Computed values

We ran r2SCAN meta-GGA on intermetallic Ba₈Pt₅ (Amm2, no. 38) and found that its average partial charge on barium by Bader partitioning is 1.09 e and its average partial charge on platinum by Bader partitioning is -1.74 e.
When Y₄C₂BiSb (P6̄m2, no. 187) is calculated with r2SCAN meta-GGA, the average partial charge on yttrium by Bader partitioning is 1.73 e, the average partial charge on carbon by Bader partitioning is -2.32 e, the average partial charge on bismuth by Bader partitioning is -1.06 e and the average partial charge on antimony by Bader partitioning is -1.21 e.
When intermetallic Nb₁₂MnAl₃ (Pmmm, no. 47) is calculated with r2SCAN meta-GGA, the average partial charge on niobium by Bader partitioning is 0.12 e, the average partial charge on manganese by Bader partitioning is -0.59 e and the average partial charge on aluminum by Bader partitioning is -0.28 e.
When VNiP (vanadium nickel phosphide) (Pnma, no. 62) is calculated with r2SCAN meta-GGA, the average partial charge on vanadium by Bader partitioning is 1.17 e, the average partial charge on nickel by Bader partitioning is -0.10 e and the average partial charge on phosphorus by Bader partitioning is -1.06 e.
We ran r2SCAN meta-GGA on Ca₃Au₈Sb₃ (calcium gold antimonide) (C2/m, no. 12) and found that its average partial charge on calcium by Bader partitioning is 1.48 e, its average partial charge on gold by Bader partitioning is -0.59 e and its average partial charge on antimony by Bader partitioning is 0.09 e.
When CoPt₃O₆ (cobalt platinum oxide) (Cmmm, no. 65) is calculated with r2SCAN+U, the average partial charge on cobalt by Bader partitioning is 1.43 e, the average partial charge on platinum by Bader partitioning is 1.39 e and the average partial charge on oxygen by Bader partitioning is -0.93 e.
We ran r2SCAN meta-GGA on CsGaMo₂O₈ (cesium gallium molybdenum oxide) (P3̄m1, no. 164) and found that its average partial charge on cesium by Bader partitioning is 0.91 e, its average partial charge on gallium by Bader partitioning is 2.13 e, its average partial charge on molybdenum by Bader partitioning is 2.74 e and its average partial charge on oxygen by Bader partitioning is -1.07 e.
We ran r2SCAN meta-GGA on intermetallic Sc₇Al (Fm3̄m, no. 225) and found that its average partial charge on aluminum by Bader partitioning is -2.44 e.
We ran r2SCAN+rVV10 on CsPbSeF (R3̄m, no. 166) and found that its average partial charge on cesium by Bader partitioning is 0.86 e, its average partial charge on lead by Bader partitioning is 0.98 e, its average partial charge on selenium by Bader partitioning is -0.98 e and its average partial charge on fluorine by Bader partitioning is -0.86 e.
We ran r2SCAN meta-GGA on Hf₆CO (C2/m, no. 12) and found that its average partial charge on hafnium by Bader partitioning is 0.69 e, its average partial charge on carbon by Bader partitioning is -2.60 e and its average partial charge on oxygen by Bader partitioning is -1.55 e.
When Li₄Pa₃PuSe₈ (lithium protactinium plutonium selenide) (R3̄m, no. 166) is calculated with r2SCAN meta-GGA, the average partial charge on lithium by Bader partitioning is 0.91 e, the average partial charge on protactinium by Bader partitioning is 1.87 e, the average partial charge on plutonium by Bader partitioning is 1.52 e and the average partial charge on selenium by Bader partitioning is -1.34 e.
We ran r2SCAN+rVV10 on La₃YTe₆ (lanthanum yttrium telluride) (Pnnm, no. 58) and found that its average partial charge on lanthanum by Bader partitioning is 1.73 e, its average partial charge on yttrium by Bader partitioning is 1.84 e and its average partial charge on tellurium by Bader partitioning is -1.17 e.
We ran r2SCAN meta-GGA on intermetallic Au₆Zn₈Ga (R3̄, no. 148) and found that its average partial charge on gold by Bader partitioning is -0.84 e, its average partial charge on zinc by Bader partitioning is 0.55 e and its average partial charge on gallium by Bader partitioning is 0.65 e.
When PdTa3S6 (P63/mcm) is calculated with r2SCAN meta-GGA, the average partial charge on palladium by Bader partitioning is 0.43 e, the average partial charge on tantalum by Bader partitioning is 1.76 e and the average partial charge on sulfur by Bader partitioning is -0.95 e.
We ran r2SCAN meta-GGA on intermetallic CaRhIn₄ (Cmcm, no. 63) and found that its average partial charge on calcium by Bader partitioning is 1.38 e, its average partial charge on rhodium by Bader partitioning is -1.15 e and its average partial charge on indium by Bader partitioning is -0.06 e.
We ran r2SCAN+rVV10 on C₁₄H₃₄CuN₄O₁₈S₂ (P1̄, no. 2) and found that its average partial charge on nitrogen by Bader partitioning is -1.36 e, its average partial charge on hydrogen by Bader partitioning is 0.47 e, its average partial charge on copper by Bader partitioning is 1.32 e, its average partial charge on carbon by Bader partitioning is 0.27 e, its average partial charge on oxygen by Bader partitioning is -1.33 e and its average partial charge on sulfur by Bader partitioning is 4.07 e.